We ran r²SCAN on K2PbNi2(CN)4 (Fmm2, No. 42) and found that its unit cell volume is 916.8 Å³ and its number of atoms in the cell is 52. We ran PBEsol on PtIn2 (Fm-3m) and found that its unit cell volume (Z = 4) is 258.9 Å³. We ran r2SCAN+SOC on Sb3Se2 (R-3m, No. 166) and found that its unit cell volume (hexagonal axes, Z = 3) is 427.2 Å³ and its volume per atom is 28.48 Å³. We ran r²SCAN on Ca2Al7 (R-3m, No. 166) and found that its unit cell volume (hexagonal axes, Z = 6) is 1088 Å³. We ran PET-MAD-S 1.6 (machine-learned potential) on In4AlN2Sb3 (R3m, No. 160) and found that its unit cell volume (hexagonal axes, Z = 3) is 756.4 Å³. When SbAsO4 (C2/c, No. 15) is calculated with r2SCAN+D4, the unit cell volume (24 atoms) is 296.4 Å³. We ran PBEsol on B2 ScPt and found that its unit cell volume is 34.73 Å³ and its number of formula units Z is 1. When Rb2InBiBr4Cl2 (P1) is calculated with HSE06, the unit cell volume (Z = 1) is 394.6 Å³ and the volume per atom is 39.46 Å³. We ran HSE06 on PbGa2O4 (Ama2) and found that its unit cell volume is 426.4 Å³ and its number of atoms in the cell is 28. When CoNiIr2 (I-4m2, No. 119) is calculated with r²SCAN, the unit cell volume is 100.2 Å³ and the number of atoms in the cell is 8. When cubic ZnS is calculated with PBE+SOC, the unit cell volume (Z = 4) is 164.4 Å³. When Pd3AuB (Pm-3m, No. 221) is calculated with r²SCAN, the unit cell volume is 72.05 Å³ and the number of formula units Z is 1. We ran HSEsol on CaCu2TeBr2 (P-3m1) and found that its unit cell volume is 328.2 Å³ and its number of formula units Z is 2. We ran r²SCAN on AgBS3 (Pna21, No. 33) and found that its unit cell volume (Z = 4) is 369.0 Å³. When InC2 (P42/mmc, No. 131) is calculated with r2SCAN+rVV10, the unit cell volume is 125.9 Å³ and the number of formula units Z is 2. When Ga2CS (R3m, No. 160) is calculated with PET-OMat-S (machine-learned potential), the unit cell volume (hexagonal axes) is 197.4 Å³, the number of atoms in the cell is 12 and the volume per atom is 16.45 Å³. We ran r²SCAN on Si12O23 (P21, No. 4) and found that its unit cell volume (70 atoms) is 998.9 Å³. We ran r²SCAN on tetragonal Cr2B and found that its unit cell volume (Z = 4) is 110.8 Å³. When YGa2 (Cmcm, No. 63) is calculated with PBEsol, the unit cell volume (12 atoms) is 247.1 Å³. When Hf4Fe3Co (Pmmm, No. 47) is calculated with PBEsol, the unit cell volume (Z = 1) is 118.7 Å³. We ran SCAN on Zn2MoO4(TeO3) (P21, No. 4) and found that its unit cell volume (22 atoms) is 308.2 Å³ and its volume per atom is 14.01 Å³. When Y2NICl2 (C2/m, No. 12) is calculated with r2SCAN+rVV10, the unit cell volume (Z = 4) is 654.7 Å³ and the volume per atom is 27.28 Å³. When MnSO4 (Cmcm) is calculated with r2SCAN0, the unit cell volume (24 atoms) is 287.0 Å³. We ran r2SCANh on Sn2NbAsP6O24 (R3) and found that its unit cell volume (hexagonal axes) is 1322 Å³ and its number of atoms in the cell is 102. We ran r²SCAN on CePd3Se4 (Pm-3n) and found that its unit cell volume is 349.8 Å³ and its number of atoms in the cell is 16. When Ni2HfGa (Fm-3m) is calculated with PBEsol, the unit cell volume (Z = 4) is 216.2 Å³. We ran PBEsol on TaNbW3 (I4mm) and found that its unit cell volume is 163.2 Å³ and its number of atoms in the cell is 10. We ran r²SCAN on CaZn3O4 (Cm, No. 8) and found that its unit cell volume (16 atoms) is 208.8 Å³. When ThRhSn (P-62m, No. 189) is calculated with LDA, the unit cell volume is 193.1 Å³, the number of atoms in the cell is 9 and the volume per atom is 21.46 Å³. We ran HSE06 on Pb2TiO(AsO4)2 (C2/c) and found that its unit cell volume (56 atoms) is 754.3 Å³. When Ta3C2 (R3m) is calculated with r²SCAN, the unit cell volume (hexagonal axes, Z = 3) is 191.7 Å³. When 3R-ScAgO2 is calculated with PBEsol, the unit cell volume (hexagonal axes, Z = 3) is 162.9 Å³.